[r2SCAN] hexagonal Co6IrRh [P-6m2, hexagonal]: modulus of elasticity in shear = 86.0 GPa, Young's modulus (Y) = 231 GPa, Poisson ratio = 0.34, density ρ = 11.5 g/cm3, bulk modulus = 241 GPa, Ranganathan–Ostoja-Starzewski anisotropy index = 0.31
[r2SCAN] potassium rhodizonate (C3KO3): modulus of elasticity in shear = 8.1 GPa, Young's modulus (Y) = 21.6 GPa, Poisson ratio = 0.33, density ρ = 2.05 g/cm3, bulk modulus = 18.6 GPa, Ranganathan–Ostoja-Starzewski anisotropy index = 2.2
[r2SCAN] cubic Ir4SrY [F-43m, cubic]: modulus of elasticity in shear = 63.5 GPa, Young's modulus (Y) = 171 GPa, Poisson ratio = 0.35, density ρ = 14.2 g/cm3, bulk modulus = 186 GPa, Ranganathan–Ostoja-Starzewski anisotropy index = 0.15
[r2SCAN] Sr2Ge2S5 [P21/c]: modulus of elasticity in shear = 21.4 GPa, Young's modulus (Y) = 53.9 GPa, Poisson ratio = 0.26, density ρ = 3.68 g/cm3, bulk modulus = 36.8 GPa, Ranganathan–Ostoja-Starzewski anisotropy index = 0.36
[r2SCAN] tetragonal BaCuPdSi2 [I-4m2, tetragonal]: modulus of elasticity in shear = 30.1 GPa, Young's modulus (Y) = 78.5 GPa, Poisson ratio = 0.30, density ρ = 6.19 g/cm3, bulk modulus = 54.4 GPa, Ranganathan–Ostoja-Starzewski anisotropy index = 4.3
[r²SCAN+rVV10] monoclinic PS2Sn6Te3 [C2/m, monoclinic]: modulus of elasticity in shear = 26.5 GPa, Young's modulus (Y) = 68.4 GPa, Poisson ratio = 0.29, density ρ = 6.10 g/cm3, bulk modulus = 53.8 GPa, Ranganathan–Ostoja-Starzewski anisotropy index = 1.8
[r2SCAN] Sc4HfAl2 [R-3m]: modulus of elasticity in shear = 37.6 GPa, Young's modulus (Y) = 96.0 GPa, Poisson ratio = 0.28, density ρ = 4.56 g/cm3, bulk modulus = 70.8 GPa, Ranganathan–Ostoja-Starzewski anisotropy index = 1.7
[r²SCAN+rVV10] Ca3SbBO3 [P63/mmc]: modulus of elasticity in shear = 47 GPa, Young's modulus (Y) = 115 GPa
[r2SCAN] hexagonal Cu2GaZr [P63/mmc, hexagonal]: modulus of elasticity in shear = 65 GPa, Young's modulus (Y) = 169 GPa
[r2SCAN] tetragonal CuGa2Pd4Sc [P4/mmm, tetragonal]: modulus of elasticity in shear = 31.4 GPa, Young's modulus (Y) = 88.2 GPa, Poisson ratio = 0.41, density ρ = 9.45 g/cm3, bulk modulus = 155 GPa, Ranganathan–Ostoja-Starzewski anisotropy index = 6.6
[r2SCAN] tetragonal Fe6MoSb4 [I4/mmm, tetragonal]: modulus of elasticity in shear = 21 GPa, Young's modulus (Y) = 59 GPa
[r²SCAN+rVV10] YVO3 [Pnma]: modulus of elasticity in shear = 93 GPa, Young's modulus (Y) = 242 GPa
[r2SCAN] monoclinic ordered TaRuSb0.5As0.5 [Pm, monoclinic]: modulus of elasticity in shear = 75.2 GPa, Young's modulus (Y) = 200 GPa, Poisson ratio = 0.33, density ρ = 11.4 g/cm3, bulk modulus = 198 GPa, Ranganathan–Ostoja-Starzewski anisotropy index = 0.05
[r2SCAN] rhombohedral AlLaPd4Sc2 [R-3m, rhombohedral]: modulus of elasticity in shear = 29.8 GPa, Young's modulus (Y) = 80.1 GPa, Poisson ratio = 0.34, density ρ = 7.29 g/cm3, bulk modulus = 79.4 GPa, Ranganathan–Ostoja-Starzewski anisotropy index = 0.63
[r2SCAN] cubic Cu3LaNi4O12 [Im-3, cubic]: modulus of elasticity in shear = 98 GPa, Young's modulus (Y) = 256 GPa
[r2SCAN] ScTi3 [Cmcm]: modulus of elasticity in shear = 52.2 GPa, Young's modulus (Y) = 133 GPa, Poisson ratio = 0.27, density ρ = 4.16 g/cm3, bulk modulus = 96.6 GPa, Ranganathan–Ostoja-Starzewski anisotropy index = 0.03